DFT-r2SCAN predicts that SrMg6Ge2 (P4/mmm) has an absorption cross section per particle volume (C_abs/V) for a small sphere immersed in water, 400 to 700 nm of 12 μm²/μm³ and an absorption cross section per particle volume (C_abs/V) for a small sphere immersed in water, 700 to 1350 nm of 4.7 μm²/μm³. r2SCAN+rVV10 gives K4N2Br3 (C2/c) a μ_N of 0.15 μB. DFT-r2SCAN predicts that half-Heusler VCoSb has an interband part of Im ε(ω) at a photon energy of 0.5 eV of 28, an interband part of Im ε(ω) at a photon energy of 0.75 eV of 12, an interband part of Im ε(ω) at a photon energy of 1 eV of 9.3, an interband part of Im ε(ω) at a photon energy of 1.25 eV of 12, an interband part of Im ε(ω) at a photon energy of 1.5 eV of 14 and an interband part of Im ε(ω) at a photon energy of 2 eV of 19. HSE06+D3 gives GePH (R3m) an average volume per atom of 17.4 Å^3/atom. DFT-r2SCAN predicts that BiCd2O2(PO4) (Cmc21) has a 6s-projected electron count per Bi site in the occupied bands of 1.7, a Bi 6s-band center vs. VBM (occupied states) of -7.87 eV, a 6p-projected electron count per Bi site in the occupied bands of 1.4, a Bi 6p-band center vs. VBM (occupied states) of -2.98 eV, a 4d-projected electron count per Cd site in the occupied bands of 9.9 and a Cd 4d-band center vs. VBM (occupied states) of -6.53 eV. r2SCAN+rVV10 predicts that FrCu2ICl2 (P21/m) has a principal component of the electric field gradient at the iodine site of 21.8 ×10²¹ V/m², a quadrupole asymmetry parameter for iodine of 0.83, an I quadrupolar coupling constant CQ (absolute value) of 363 MHz and a highest NQR transition frequency for I of 98.7 MHz. HSE06+SOC predicts that SrIn2N2 (P63/mmc) has an undoped electrical conductivity over relaxation time at 600 K of 9e-05 ×10¹⁸ per Ω m s and an undoped electrical conductivity over relaxation time at 900 K of 0.0058 ×10¹⁸ per Ω m s. DFT-r2SCAN gives Na3Ca2TaO6 (C2/m) a convex hull distance ΔE_hull of 8 meV/atom, an E_coh of 5.46 eV/atom, a crystal density of 4.61 g/cm^3 and an energy of formation including the spin-orbit interaction of -2.762 eV/atom.